We ran EAM (force field) on tetragonal Pt₂Cu (I4/mmm, No. 139) and found that its cell volume is 81.45 Å³ and its number of atoms in the cell is 6.
When 4H-tin diselenide is calculated with RPBE+D3, the cell volume (Z = 2) is 162.4 Å³ and the volume per atom is 27.06 Å³.
We ran r²SCAN on cubic MnNi₂ (Fd3̄m, No. 227) (remark: not the ground state) and found that its cell volume is 288.9 Å³ and its number of atoms in the cell is 24.
We ran r²SCAN on tetragonal CuGaSnSe₄ (I4̄, No. 82) and found that its cell volume (Z = 2) is 352.1 Å³.